1. cubic Li2IrTl (F-43m, no. 216): r2SCAN meta-GGA magnetic moment per formula unit 0.00 μB
2. orthorhombic WCl4 (Ccc2, no. 37): r2SCAN+U+rVV10 magnetic moment per formula unit 2.0 μB
3. tetragonal LaAc3Fe4O12 (P4/nbm, no. 125): r2SCAN+U magnetic moment per formula unit 0.00 μB
4. trigonal La2RhRuI2 (P-3m1, no. 164): vdW-DF-cx (remark: the magnetic order is undecided) magnetic moment per formula unit 0.33 μB
5. monoclinic CuMn2Cl6 (C2/m, no. 12): r2SCAN+U+rVV10 magnetic moment per formula unit 0.00 μB
6. GdS (Fm-3m): DFT (PBEsol) (remark: not the ground state) magnetic moment per formula unit 6.81 μB
7. monoclinic MnPd6Au2 (C2/m, no. 12): r2SCAN meta-GGA magnetic moment per formula unit 5.45 μB
8. hexagonal Ta2AuBe3 (P63/mmc, no. 194): r2SCAN meta-GGA magnetic moment per formula unit 0.00 μB